First-principles data

compound  space group  case  theory  remark  result
cadmium phosphite (CdHPO3)  R-3  at 600 K  DFT (r2SCAN)  -  lattice thermal conductivity κ_L 1.2 W m⁻¹ K⁻¹; κ_L (isotopically pure) 1.2 W m⁻¹ K⁻¹; lattice thermal conductivity of a polycrystal with 100 nm grains 1.1 W m⁻¹ K⁻¹; phonon thermal diffusivity D_ph 0.45 mm²/s; heat capacity at constant volume (C_v) 2.72 MJ/(m³ K); heat-capacity-weighted anharmonic phonon linewidth as a percentage of frequency 7.6
ZrSiO4  I41/amd  Al on Si's site  hybrid DFT (HSE06)  further charges may be stable  emission FWHM at 300 K for electron capture in charge state 0 0.75 eV
BiPt10Y  Pmmm  -  DFT (r2SCAN)  -  electron occupation of the 4d subshell per yttrium atom 1.8; band center ε_4d − E_F of occupied Y states -3.31 eV; electron occupation of the 5d subshell per platinum atom 9.0; band center ε_5d − E_F of occupied Pt states -3.42 eV; electron occupation of the 6s subshell per bismuth atom 2.0; band center ε_6s − E_F of occupied Bi states -11.16 eV
TiRu3O8  Immm  Ti 2p core level, reference: titanium, in space group 194  DFT (r2SCAN)  -  binding energy below the Fermi energy 455.50 eV; chemical shift of the core level 1.70 eV; initial-state BE shift 1.31 eV; BE shift due to core-hole screening 0.39 eV
SrMg3C4O12  R32  -  DFT (r2SCAN)  signs depend on the cell's orientation  ionic contribution to the clamped EO tensor element r11 -0.48 pm/V; ionic contribution to the clamped EO tensor element r41 1.03 pm/V
Cr2BaSe4  Pmmn  -  r2SCAN+rVV10  -  elastic stiffness constant C11 96.8 GPa; elastic stiffness constant C12 27.7 GPa; elastic stiffness constant C13 34.7 GPa; elastic stiffness constant C22 95.8 GPa; elastic stiffness constant C23 29.4 GPa; elastic stiffness constant C33 99.5 GPa
TaNb3  Fm-3m  -  DFT (r2SCAN)  doubtful: two programs disagree under PBEsol  EPC constant λ 1.353
B-Ta2O5  C2/c  interstitial Co  r2SCAN with HSE06 band edges  further charges may be stable  PL band width W(300 K) for hole capture by the +1 state 0.59 eV
PtCs2As2  Cmcm  -  DFT (r2SCAN)  -  average volume per atom 34.5 Å³ per atom
C3H5KN4O3S  P21/c  -  r2SCAN+rVV10  -  size of the S NMR quadrupolar coupling C_Q 1.73 MHz; max. NQR freq. (S) 0.908 MHz
Mg2CaSbAs  P3m1  -  r2SCAN+rVV10  -  root-mean-square displacement of calcium along the c axis at 298 K 0.101 Å; rms thermal displacement of Ca atoms normal to the c axis at 298 K 0.107 Å; root-mean-square displacement of magnesium along the c axis at 298 K 0.104 Å; rms thermal displacement of Mg atoms normal to the c axis at 298 K 0.103 Å; root-mean-square displacement of antimony along the c axis at 298 K 0.092 Å; rms thermal displacement of Sb atoms normal to the c axis at 298 K 0.093 Å
CuTeF6  P-1  -  hybrid DFT (HSE06)  -  computed smallest direct gap 2.98 eV
hafnium zirconate (HfZrO4)  Pc  magnesium–magnesium complex (MgHf–MgHf), an ordered alloy  DFT (r2SCAN)  the host may rearrange around Mg_Hf–Mg_Hf(0); the host may rearrange around Mg_Hf–Mg_Hf(-2)  trap level E_t − E_v (0/2-) 0.50 eV
cuprite (red copper oxide)  -  phosphorus replacing oxygen (PO)  r2SCAN, against HSE06's band edges  -  acceptor transition level relative to the valence band maximum 1.18 eV; energy separation between the deepest defect level and the nearest band edge 0.85 eV
Cs2H2FBr3  Fmm2  -  DFT (r2SCAN)  -  lowest zone-centre optic mode frequency (negative when imaginary) -28.95 cm-1
MnRb2S2  Ibam  -  DFT (r2SCAN)  -  avg. spin mag. moment per Mn (own + induced) 4.84 μB